Calculated properties

| formula | space group | theory | result |
|---|---|---|---|
| HfV2C2 | No. 166 | r2SCAN meta-GGA | conventional cell volume (hexagonal axes) 173.7 Å³; number of formula units Z 3; volume per atom 11.58 Å³ |
| 2H-VS2 | - | HSE06 hybrid DFT | volume of the conventional unit cell (Z = 2) 119.9 Å³ |